DFT results

Calculations on SnB2Te4 (space group I422) with PBEsol yield an enthalpy of formation of 0.18 eV atom⁻¹.

With r2SCAN+rVV10, we obtain for CsGeI3 (space group C2/m, #12) an enthalpy of formation of -0.93 eV atom⁻¹.

With r2SCAN, we obtain for chalcopyrite ZnSnP2 (space group I-42d, #122) an enthalpy of formation of -0.28 eV atom⁻¹. As measured, it has a formation enthalpy of -86.6 kJ/mol.

Calculations on K3Er2BiTe6 (space group C2/m, #12) with r2SCAN+rVV10 yield an enthalpy of formation of -1.33 eV atom⁻¹.

Calculations on Sr5In4Bi5 (space group P4nc, #104) with r2SCAN+rVV10 yield an enthalpy of formation of -0.75 eV atom⁻¹.

With r2SCAN, we obtain for CaHgSi2P4 (space group I-4) an enthalpy of formation of -0.39 eV atom⁻¹.

Calculations on Sr2Ag2TeSF2 (space group P4mm, #99) with r2SCAN yield an enthalpy of formation of -2.20 eV atom⁻¹.

Calculations on Tl2ZrI4Br2 (space group C2/m) with r2SCAN+rVV10 yield an enthalpy of formation of -1.07 eV atom⁻¹.